[r2SCAN+rVV10] YAuS2 (space group P63/mmc): mean electron effective mass = 0.58 electron masses
[BEEF-vdW] orthorhombic yttrium orthotantalate (space group Cmc2₁), cell parameters taken from BiTaO₄ (remark: doubtful): mean electron effective mass = 1.73 electron masses
[r2SCAN+rVV10] CdZnSe2 (space group Pnma): mean electron effective mass = 0.12 electron masses
[r2SCAN+rVV10] monoclinic RhIBr₂ (space group C2/m): mean electron effective mass = 1.90 electron masses
[r2SCAN+rVV10] BaMg2As2 (space group Fddd): mean electron effective mass = 0.32 electron masses
[r2SCAN meta-GGA] tetragonal LiAcOBr₂ (space group P4/nmm): mean electron effective mass = 0.68 electron masses
[r2SCAN+rVV10] triclinic C₁₇H₁₃ClN₂O (space group P-1): mean electron effective mass = 3.30 electron masses